monoclinic TiYO3F (C2/m) / r²SCAN / net moment per formula unit 0.00 μB
trigonal Zr10Cs2Se15 (P321) / r²SCAN / net moment per formula unit 0.00 μB
tetragonal Pd2PrAs2 (I4/mmm) / r²SCAN (remark: 4f moments left out) / net moment per formula unit 0.00 μB
cubic Al4Pd2Li (Fd-3m) / r²SCAN / net moment per formula unit 0.00 μB
Rb3La3US8 (R-3m) / r2SCAN+rVV10 / net moment per formula unit 2.00 μB
SrHgS2 (R-3m) / HSE / net moment per formula unit 0.00 μB
tetragonal Fe2BrF5 (P4/mmm) / r²SCAN / net moment per formula unit 0.00 μB
Fr2Rb2OBr2 (P-62m) / r2SCAN+rVV10 / net moment per formula unit 0.00 μB